First-principles data

Q: What does HSE06 give for Au2 Cs1 F3 (Immm, no. 71) (remark: doubtful: it relaxed to a cell whose proportions differ from the given one's by over 8%)?
A: The cell volume V (Z = 2) is 283.5 Å³.

Task: estimate the PET-OMAD-S+D3(BJ) (machine-learned potential) result for ordered Ge0.25Si0.75O2 (Pmmm, no. 47).
Answer: cell volume V (12 atoms) 97.71 Å³

Q: What does HISS give for Co1 Cu1 Rh4 Ti6 (I4/mmm, no. 139) (remark: doubtful)?
A: The cell volume V is 352.7 Å³, the number of atoms in the cell is 24 and the volume per atom is 14.70 Å³.

Task: estimate the r2SCAN+D3(BJ) result for Ag1 Cu1 Ti8 Zn2 (I4/mmm, no. 139).
Answer: cell volume V (24 atoms) 378.7 Å³ and volume per atom 15.78 Å³

Task: estimate the r2SCAN result for Ti2Rh5Ir (Amm2).
Answer: cell volume V 224.8 Å³ and number of atoms in the cell 16

Q: What does LDA give for B1 Sb2 Sc1 (P3m1, no. 156)?
A: The cell volume V is 87.80 Å³ and the number of atoms in the cell is 4.

Task: estimate the r2SCAN result for C1 O2 Ti2 (I-4m2, no. 119).
Answer: cell volume V 128.3 Å³ and number of formula units Z 2

Task: estimate the r2SCAN result for Sn4 Sr1 (Cmcm, no. 63).
Answer: cell volume V (20 atoms) 580.0 Å³

Q: What does r2SCAN give for Ca1 O1 S3 Sr3 (P4/mmm, no. 123)?
A: The cell volume V (8 atoms) is 196.0 Å³.

Task: estimate the PET-MAD-S 1.6 (machine-learned potential) result for F2 H1 Tl1 (P4/mmm, no. 123).
Answer: cell volume V (Z = 1) 70.96 Å³

Q: What does PET-MAD-S 1.6+D3(BJ) (machine-learned potential) give for Sr2CaF6 (P-3m1)?
A: The cell volume V is 136.5 Å³, the number of formula units Z is 1 and the volume per atom is 15.17 Å³.

Q: What does LAK give for As1 Mg2 Na2 P1 (P4mm, no. 99) (remark: doubtful: the cell isn't fully relaxed)?
A: The cell volume V is 130.8 Å³, the number of formula units Z is 1 and the volume per atom is 21.81 Å³.

Task: estimate the PBEsol result for Pd2 Sc3 (P4/mbm, no. 127).
Answer: cell volume V 192.3 Å³ and number of formula units Z 2

Q: What does PET-OMat-S (machine-learned potential) give for CuTi2As3 (P-4m2)?
A: The cell volume V is 97.87 Å³ and the number of formula units Z is 1.

Q: What does r2SCAN+U give for Cr5 O12 (P213, no. 198)?
A: The cell volume V (Z = 4) is 1034 Å³ and the volume per atom is 15.20 Å³.

Task: estimate the HSE06 result for Hf3 In1 N1 (Cmcm, no. 63).
Answer: cell volume V (20 atoms) 355.2 Å³

Q: What does r2SCAN give for Cr2 Ga3 Zn9 (P-3m1, no. 164)?
A: The cell volume V (14 atoms) is 215.2 Å³.

Q: What does rev-vdW-DF2 give for Bi5SbS9 (Cm)?
A: The cell volume V (Z = 2) is 776.9 Å³.

Task: estimate the PBE result for CuNiRh2F12 (P-1).
Answer: cell volume V 201.4 Å³ and number of formula units Z 1

Q: What does optPBE-vdW give for Al2 Cu1 Ti3 (P4/mmm, no. 123)?
A: The cell volume V (Z = 1) is 93.95 Å³ and the volume per atom is 15.66 Å³.

Q: What does PBEsol+D3(BJ) give for CaGa3 (Pm-3m)?
A: The cell volume V is 72.46 Å³, the number of formula units Z is 1 and the volume per atom is 18.11 Å³.

Q: What does HSE06 give for IrAuCd2In2 (P4/mmm)?
A: The cell volume V (Z = 4) is 541.4 Å³.

Task: estimate the r2SCAN result for gamma-Y2Si2O7.
Answer: cell volume V 283.8 Å³ and number of atoms in the cell 22

Q: What does PBEsol give for Pb3 Se1 Te2 (Immm, no. 71)?
A: The cell volume V (12 atoms) is 380.8 Å³ and the volume per atom is 31.74 Å³.